Calculated properties

## TiNb4Mo3 in Pmmm
r2SCAN meta-GGA results
net magnetization: 0.00 μ_B/atom

## Au3PdMn2 in Cmmm
r2SCAN meta-GGA results
net magnetization: 0.00 μ_B/atom

## FeGeF4 in C2/c
r2SCAN+U+rVV10 results
net magnetization: 0.00 μ_B/atom

## AgBiVO5 in P-1
r2SCAN meta-GGA results
net magnetization: 0.00 μ_B/atom